Calculated properties

1. MgCd2S3 (P-3m1), +3% biaxial strain in the (0001) plane: DFT-r2SCAN strain energy per atom 15.55 meV/atom, direction-averaged in-plane stress σ_ip (positive for tension) 4.119 GPa
2. Bi3In5S12 (C2/m), Pb on Bi's site, site 4i at 0.45 0 0.29: DD-RSH-CAM charge-state transition level (+1/-1) referenced to the VBM 0.30 eV, charge-state transition level (+1/-1) under the CBM 1.93 eV
3. La3NiAu (C2/m): DFT-r2SCAN magnetisation μ_0M 0.048 T, spin polarization at E_F -3 %
4. Mn2FeAl3 (P4/mmm), neutral Fe vacancy: r2SCAN with the RPA's correction V_Fe formation energy (RPA-corrected) 0.91 eV